Simulation summary

Formula	Symmetry	System	Functional	Remark	Result
BaMg₃Rh	Pm3̄m	-	DFT-r2SCAN	-	interband ε2 (0.5 eV) 7.4; interband ε2 (0.75 eV) 6.1; interband ε2 (1 eV) 4.8; interband ε2 (1.25 eV) 4.4; interband ε2 (1.5 eV) 8.5; interband ε2 (2 eV) 12
Au₂P₃	C2/m	-	HSE06+SOC	-	undoped Seebeck coefficient with scattering by density of states (300 K) -78 μV/K; undoped Seebeck coefficient with scattering by density of states (600 K) -77 μV/K; undoped Seebeck coefficient with scattering by density of states (900 K) -73 μV/K
indium orthoniobate (InNbO₄)	Cmcm	-	DFT-r2SCAN	-	density 5.076 g/cm³; mean distance to the nearest neighbour 1.890 Å; lattice constant a 6.014 Å; lattice constant b 8.874 Å; lattice constant c 6.662 Å; mean distance from the Nb site to its 4 nearest neighbours 1.855 Å
Fe₂O(SO₄)₂	C2/m	-	r2SCAN+U	-	bulk modulus 57 GPa
KCoUSe₃	Cmcm	T/K = 300	r2SCAN+rVV10	-	frequency below which heat is carried in 100 nm grains (50%) 49 cm-1; frequency below which heat is carried in 100 nm grains (90%) 125 cm-1
SrCa₂WN₄	Pbca	-	DFT-r2SCAN	-	static permittivity 13.3
Na₄PbGe₂Se₆	C2	-	r2SCAN+rVV10	-	distance to the next valence band 0.60 eV
chromium diselenide (CrSe₂)	R3m	-	DFT-r2SCAN	-	Curie Weiss temperature -896 K
Cu5In	C2/m	-	DFT-HSE06	-	calculated band gap 0.00 eV
Ti₄CoZn	P4/mmm	-	DFT-r2SCAN	-	net moment 0.00 μB/atom
MgPdV2O6	P1	-	r2SCAN+U	-	volume 10.9 Å³/atom
C₈H₁₀CoN₄O₆S₂	P1̄	-	r2SCAN+rVV10	-	electrons per atom (filled shells, N 2p) 3.2; band centre from the valence band top (filled shells, N 2p) -6.45 eV; electrons per atom (filled shells, H 1s) 0.4; band centre from the valence band top (filled shells, H 1s) -8.04 eV; electrons per atom (filled shells, S 3p) 4.4; band centre from the valence band top (filled shells, S 3p) -2.23 eV
In3Ga2Sb3Te3	Pmm2	-	LAK	-	calculated band gap 0.50 eV
La₃Pt₂In₃	P6̄2m	-	DFT-r2SCAN	-	plasma frequency 3.25 eV; rms Fermi velocity 3.99 ×10⁵ m/s; resistivity times mean free path 20.2 ×10⁻¹⁶ Ω m²; lowest plasma frequency 2.63 eV; highest plasma frequency 4.23 eV; resistivity times mean free path along best axis 11.9 ×10⁻¹⁶ Ω m²
C₁₀H₂₈ClN₅O₁₁S	C2	-	DFT-HSE06	-	calculated band gap 5.53 eV
Cu₂HgSiS₄	I4̄2m	-	DFT-r2SCAN	-	highest polar longitudinal frequency 521 cm-1
Ba₂Pt	P3̄m1	-	r2SCAN+rVV10	-	shear modulus 6.2 GPa; Young's modulus 16.5 GPa; Poisson ratio 0.33; density 5.83 g/cm³; hydrostatic bulk modulus 15.1 GPa; universal anisotropy index 4.5
Ba₂SrAg₆	P3̄1m	neutral Sr-on-Ba antisite defect, 27-atom host supercell, chemical potentials taken from the elemental phases	DFT-r2SCAN	-	defect formation energy 0.05 eV
Ag₂BaS₂(0001) with a TiRu(111) overlayer	-	-	r2SCAN+rVV10	-	shortest distance across 2.42 Å; interface dipole -0.15 eV
Sr3Ga3Ge2NbO14	P321	-	DFT-HSE06	-	calculated least direct gap 5.23 eV; calculated band gap with spin-orbit coupling 5.15 eV
strontium thiocyanate (Sr(SCN)₂)	C2/c	missing N atom, in equilibrium with the host's decomposition products	r2SCAN with HSE06 band edges	further charges may be stable	formation energy with Fermi level in mid gap 3.54 eV
Pb2Bi2Te5	P-3m1	(0001) surface, ending in Te over Pb	r2SCAN+rVV10	-	outer atoms move out from slab middle (Te) 0.02 Å
BaAu5	P6/mmm	-	DFT-r2SCAN	-	shear modulus 17.0 GPa; Young's modulus 47.9 GPa; Poisson ratio 0.41; density 14 g/cm³; hydrostatic bulk modulus 88.9 GPa; universal anisotropy index 0.60
Ir3Fe3Cu2	Cmmm	-2.4% biaxial strain in the (001) plane	PET-OMat-S (machine-learned potential)	-	volume 12.6 Å³/atom